First-principles data

Task: estimate the PBEsol+U result for Ag₆SiWO₈ [R3].
Answer: volume of the conventional unit cell (hexagonal axes) 697.9 Å³, number of formula units Z 3 and volume per atom 14.54 Å³

Q: What does PET-OMat-S (machine-learned potential) give for anti-CdI2-type dititanium oxide [P3̄m1]?
A: The volume of the conventional unit cell (3 atoms) is 36.94 Å³ and the volume per atom is 12.31 Å³.